DFT results

[HSE06 hybrid DFT] ZnNi6W in P4/mmm, tetragonal, +2% biaxial strain in the (001) plane: calculated band gap = 0.00 eV
[r2SCAN meta-GGA] OsReV6 in P4/mmm, tetragonal: interband ε2 (3 eV) = 25, interband ε2 (5 eV) = 14
[r2SCAN meta-GGA] CaRb2Br2I2 in I4/mmm, tetragonal: highest zone-centre vibration of the computed cell = 226.5 cm⁻¹
[r2SCAN meta-GGA] Zn4Cu3Ca2 in Fmmm, orthorhombic: states at the Fermi level per eV per atom of its element (Ca 3d) = 0.51, states at the Fermi level per eV per atom of its element (Cu 3d) = 0.088, states at the Fermi level per eV per atom of its element (Zn 3d) = 0.007
[r2SCAN+rVV10] NaSeO2 in P2/c, monoclinic: energy above hull = 43 meV/atom, cohesive energy = 3.70 eV/atom, density = 3.65 g/cm³
[r2SCAN+rVV10 and r2SCAN] CaSr2BaSe4 in P2/m, monoclinic: hole Frohlich coupling = 2.30, hole polaron binding = 59 meV, hole polaron mass = 1.0 m_e, mean longitudinal polar phonon = 25 meV
[r2SCAN meta-GGA] IrIn2BiO8(010) surface in Cmmm, orthorhombic, 2 O termination above BiIn2IrO4: filled surface states above valence top = 0.16 eV, tensile surface stress averaged over directions = 1.2 N/m
[r2SCAN meta-GGA] Mo (molybdenum) in Im-3m, cubic: phonon-limited resistivity at 300 K = 5.5 μΩ cm; vs measured: resistivity 5.2 μΩ cm (bcc, 273 K)
[r2SCAN+rVV10] Ag3CuBa2Sb4 in P-4m2, tetragonal: states at the Fermi level = 0.32 per eV per atom
[r2SCAN meta-GGA] Na5RhO4 in C2/m: distance to the next valence band of its spin = 0.59 eV
[PET-OMAD-S (machine-learned potential)] Sc2TeS in P4/mmm, tetragonal: bulk modulus = 86 GPa
[r2SCAN meta-GGA] NiZn/Ge(110) stack: interface energy = 0.67 J/m²
[r2SCAN+rVV10] Al7Se10 in R32, rhombohedral: electron effective mass = 0.80 electron masses
[r2SCAN meta-GGA] Zr3RhCo2Ga3 in P-62m, (10-10) surface, 12.0 Å film: work function = 4.04 eV
[r2SCAN meta-GGA] Pt2SbAs in P3m1: colour CIELAB (L*) = 84, colour CIELAB (a*) = -5, colour CIELAB (b*) = 2, colour CIELAB (C*) = 5
[r2SCAN meta-GGA] Al8ZrHf3 in P3m1, trigonal: shear modulus = 101 GPa, Young's modulus = 239 GPa, Poisson ratio = 0.19, density = 6.78 g/cm³, hydrostatic bulk modulus = 127 GPa, universal anisotropy index = 0.02
[r2SCAN+rVV10] P3121 Se(10-10) on Pmn21 Ag3AsS4(110): work of separation = 0.24 J/m², shortest distance across = 2.76 Å, interface dipole = -0.48 eV
[r2SCAN meta-GGA] olivine-type Mg2GeSe4, at 600 K: lattice thermal conductivity within one 100 nm grain (a) = 0.88 W/(m K), lattice thermal conductivity within one 100 nm grain (b) = 1.2 W/(m K), lattice thermal conductivity within one 100 nm grain (c) = 1.5 W/(m K)
[r2SCAN meta-GGA] MoN (molybdenum mononitride) in P63/mmc, hexagonal: percent change of axes for 1 percent of volume (a) = 0.37, percent change of axes for 1 percent of volume (c) = 0.26
[r2SCAN meta-GGA] PKU-5 (Al4B6O15) (remark: signs depend on the cell's orientation): ions' part of the Pockels coefficient (r33) = -0.29 pm/V, ions' part of the Pockels coefficient (r13) = 0.32 pm/V, ions' part of the Pockels coefficient (r51) = 0.26 pm/V, ions' part of the Pockels coefficient (r11) = 0.19 pm/V, ions' part of the Pockels coefficient (r22) = -0.11 pm/V, ions' part of the Pockels coefficient (r41) = 0.04 pm/V
[r2SCAN+rVV10] C15H11ClN4 in P-1, triclinic: field gradient Vzz (Cl) = 34.7 ×10²¹ V/m², field gradient's asymmetry (Cl) = 0.14, quadrupole coupling size (Cl) = 68.6 MHz, highest NQR line (Cl) = 34.4 MHz
[r2SCAN+rVV10] Cu3PTe4 in Pmn21, orthorhombic: electrons per atom (filled shells, Cu 3d) = 9.8, band centre from the Fermi level (filled shells, Cu 3d) = -2.89 eV, electrons per atom (filled shells, P 3p) = 3.3, band centre from the Fermi level (filled shells, P 3p) = -5.59 eV, electrons per atom (filled shells, Te 5s) = 1.8, band centre from the Fermi level (filled shells, Te 5s) = -12.00 eV
[r2SCAN+rVV10 with HSE06 band edges] GaAs(110) grown on Ga2AsP(100) [zincblende (110)], coincidence cell 3 (remark: this method missed its lab check): valence offset (film less substrate) = 0.17 eV, conduction offset (film less substrate) = -0.28 eV
[r2SCAN+rVV10] YNaGeCl6 in P-31c, trigonal: quadrupole coupling size (Cl) = 13.0 MHz, highest NQR line (Cl) = 7.03 MHz